Pb6S2SeTe3 (space group No. 12) (+1.5% (001) biaxial strain) was studied in LAK, where its E_onset (α = 10 μm⁻¹) equals 1.873 eV, its power reflection coefficient at 589 nm equals 51.77 %, its k at 589 nm equals 1.234, its refractive index at a wavelength of 193 nm equals 0.766 and its k at 193 nm equals 1.056.